Simulation summary

Calculations on HgTiVI6 [P312] with r²SCAN+U+rVV10 yield a hole mass (in the ab plane) of 0.48 m_e and a hole mass (along c) of 0.33 m_e.
With r²SCAN+rVV10, we obtain for tetragonal LiGa4I5 [I4, No. 79] a hole mass (in the ab plane) of 0.63 m_e and a hole mass (along c) of 0.35 m_e.
With r2SCAN meta-GGA, we obtain for KRuO3 [R-3] a hole mass (in the ab plane) of 1.1 m_e.
Calculations on tetragonal Sr2H2Po [I4/mmm, No. 139] with r2SCAN meta-GGA yield a hole mass (in the ab plane) of 0.38 m_e and a hole mass (along c) of 29 m_e.
Calculations on monoclinic PbRhH2F8 [C2/m, No. 12] with r²SCAN+rVV10 yield a hole mass (along c) of 0.87 m_e, a hole mass (along b) of 13 m_e and a hole mass (normal to the bc plane) of 20 m_e.
Calculations on rhombohedral CrF6 (chromium(VI) fluoride) [R-3, No. 148] with r²SCAN+rVV10 yield a hole mass (in the ab plane) of 9.1 m_e and a hole mass (along c) of 26 m_e.
With r²SCAN+rVV10, we obtain for monoclinic SiBr2Cl2 (silicon dibromide dichloride) [C2/c, No. 15] a hole mass (along [101]) of 2.8 m_e and a hole mass (along b) of 3.0 m_e.
Calculations on rhombohedral K2SnTe3O12 [R-3m, No. 166] with r2SCAN meta-GGA yield a hole mass (in the ab plane) of 5.1 m_e and a hole mass (along c) of 2.3 m_e.
With r2SCAN meta-GGA, we obtain for orthorhombic Bi2ZnTiO6 (bismuth zinc titanate) [Amm2, No. 38] a hole mass (along b) of 2.9 m_e, a hole mass (along a) of 3.2 m_e and a hole mass (along c) of 8.7 m_e.
Calculations on orthorhombic Rb2AgBr3 [Pnma, No. 62] with r²SCAN+rVV10 yield a hole mass (along b) of 3.1 m_e and a hole mass (along a) of 45 m_e.
With r²SCAN+U, we obtain for orthorhombic MnCr3O8 [Cmc2_1, No. 36] a hole mass (along b) of 2.1 m_e, a hole mass (along a) of 4.2 m_e and a hole mass (along c) of 13 m_e.
With r2SCAN meta-GGA, we obtain for tetragonal NaLuMo2O8 [I-4, No. 82] a hole mass (in the ab plane) of 2.4 m_e and a hole mass (along c) of 12 m_e.
Calculations on rhombohedral HgZnSe2 [R3m, No. 160] with r²SCAN+rVV10 yield a hole mass (in the ab plane) of 0.43 m_e and a hole mass (along c) of 1.7 m_e.
Calculations on SrGa2Ge2O8 [P21/c] with r2SCAN meta-GGA yield a hole mass (at 3° from c) of 4.5 m_e, a hole mass (along b) of 18 m_e and a hole mass (at 3° from the normal to the bc plane) of 31 m_e.
With r2SCAN meta-GGA, we obtain for monoclinic Na2Y3(TeO3)4Cl3 [C2/c, No. 15] a hole mass (along b) of 1.8 m_e, a hole mass (at 12° from a) of 3.7 m_e and a hole mass (at 12° from the normal to the ab plane) of 17 m_e.
Calculations on monoclinic Co3Mn3Sn2O16 [Cm, No. 8] with r²SCAN+U yield a hole mass (along a) of 11 m_e and a hole mass (along b) of 34 m_e.
With r²SCAN+rVV10, we obtain for orthorhombic Rb2HfSe3 [Cmcm, No. 63] a hole mass (along c) of 0.24 m_e, a hole mass (along b) of 1.4 m_e and a hole mass (along a) of 20 m_e.
With r²SCAN+rVV10, we obtain for Cs2ZrI2Br4 [I4/mmm] a hole mass (in the ab plane) of 1.9 m_e and a hole mass (along c) of 0.78 m_e.
With r2SCAN meta-GGA, we obtain for tetragonal BaYF5 [P4/mmm, No. 123] a hole mass (in the ab plane) of 8.6 m_e and a hole mass (along c) of 2.8 m_e.
With r2SCAN meta-GGA, we obtain for TlAgSeO4 [I-4] a hole mass (in the ab plane) of 1.4 m_e and a hole mass (along c) of 4.4 m_e.
Calculations on monoclinic La2CoCrO6 [P2_1/c, No. 14] with r²SCAN+U yield a hole mass (at 19° from the normal to the ab plane) of 3.6 m_e, a hole mass (along b) of 4.0 m_e and a hole mass (at 19° from a) of 5.6 m_e.
Calculations on hexagonal RbScTe2 [P6_3/mmc, No. 194] with r²SCAN+rVV10 yield a hole mass (in the ab plane) of 0.34 m_e and a hole mass (along c) of 48 m_e.
Calculations on tetragonal K2BaPu2O7 [I4/mmm, No. 139] with r2SCAN meta-GGA yield a hole mass (in the ab plane) of 2.3 m_e.
Calculations on Ni4Mo4O17(O2) [P1] with r²SCAN+U yield a hole mass (at 34° from the normal to the ac plane) of 23 m_e and a hole mass (at 32° from a) of 46 m_e.